{"compound": "stannite-type AZTS", "method": "AMSET without the carriers' screening of phonons (r2SCAN's bands fitted to HSE06's, with spin-orbit coupling)", "share of polar phonons in the pure crystal's scattering of electrons at 600 K [%]": 94, "ratio of the best axis's peak power factor with electrons at 600 K by AMSET to the worst axis's at that doping": 1.3, "peak power factor with electrons at 600 K by AMSET along the best axis [μW/(cm K²)]": 5.1, "conductivity with 10¹⁹ electrons per cm³ at 600 K by AMSET [S/cm]": 127, "mobility with 10¹⁹ electrons per cm³ at 600 K by AMSET [cm²/(V s)]": 79}